DFT results

## PtSSe in R-3m, rhombohedral
r²SCAN+rVV10 results
density of states effective mass for electrons: 1.1 m₀
effective density of states at the conduction band edge at 300 K: 3e+19 cm⁻³
E_CB2 − E_CB1: 0.58 eV
valence-band hole effective mass: 1.1 m₀
m*_DOS,h: 4.6 m₀
hole effective density of states (Nv) at 300 K: 2.5e+20 cm⁻³

## BaIn2Al2 in P4/nmm
r2SCAN results
CIE 1976 lightness: 82
CIELAB red-green coordinate a*: -1
CIELAB yellow-blue coordinate b*: -3
CIELAB chroma C*: 3

## CuC6O4N8H4 in P-1, triclinic
HSE06 results
calculated E_gap: 3.93 eV

## Ta4CoSi in I422
r2SCAN results
worst-axis ρ_0λ: 22.6 ×10⁻¹⁶ Ω m²